Computed values

At the r2SCAN+rVV10 level, Ba2MgPt in R3m shows a shear modulus of 5.1 GPa, a Young's modulus of 14.0 GPa, a Poisson ratio of 0.37, a density of 5.25 g/cm³, a hydrostatic bulk modulus of 16.8 GPa and a universal anisotropy index of 2.4.
According to r²SCAN, BaMg6Zn2 in P4/mmm has a shear modulus of 19.0 GPa, a Young's modulus of 48.6 GPa, a Poisson ratio of 0.28, a density of 3.12 g/cm³, a hydrostatic bulk modulus of 36.7 GPa and a universal anisotropy index of 4.0.